Simulation summary

compound; space group; system; theory; cubic anharmonic force as a percentage of the harmonic force at classical thermal displacements; percentage contribution of four-phonon processes to the scattering of heat-carrying phonons; coherence contribution to lattice thermal conductivity in percent
La7Mo7O30; R-3; temperature: 600 K; r²SCAN+U; 21; 11; 49
La2WO6; P212121; at 600 K; DFT (r2SCAN); 21; 11; 39